Computed values

## Ag4InBi (space group R3)
DFT-PBEsol results
conventional cell volume (hexagonal axes, Z = 3): 361.7 Å³

## ScAl2N3 (space group P3m1)
DFT-PBE results
volume of the conventional unit cell (Z = 1): 71.84 Å³

## Rb3K2AgSb2 (space group R-3m)
r2SCAN+SOC results
cell volume (hexagonal axes, 24 atoms): 943.6 Å³

## LaGa2 (space group P6/mmm)
DFT-PBEsol results
unit cell volume (3 atoms): 69.15 Å³
volume per atom: 23.05 Å³

## Ti (space group P6/mmm)
DFT (LDA) results
conventional cell volume (3 atoms): 47.38 Å³

## TaNb6Au (space group Pm-3)
optB88-vdW results
volume of the unit cell: 146.8 Å³
number of atoms in the cell: 8
volume per atom: 18.35 Å³

## Ta4Re3Si (space group I4/mcm)
DFT (r2SCAN) results
unit-cell volume: 515.5 Å³
number of atoms in the cell: 32

## ScFe6Ge4 (space group R-3m)
DFT (r2SCAN) results
remark: not the ground state
unit cell volume (hexagonal axes): 452.5 Å³
number of formula units Z: 3
volume per atom: 13.71 Å³

## K3PaF8 (space group I4/mmm)
DFT (r2SCAN) results
unit cell volume: 412.6 Å³
number of atoms in the cell: 24

## Sn2Zn3Se3Te2 (space group R-3m)
DFT-PBEsol results
unit cell volume (hexagonal axes): 693.8 Å³
number of atoms in the cell: 30

## CaGd5Y2N8 (space group I4/mmm)
DFT (r2SCAN) results
conventional cell volume (32 atoms): 484.2 Å³
volume per atom: 15.13 Å³

## SnO2 (space group R32)
MACE-MPA-0 (machine-learned potential) results
volume of the unit cell (hexagonal axes): 722.7 Å³
number of formula units Z: 9
volume per atom: 26.77 Å³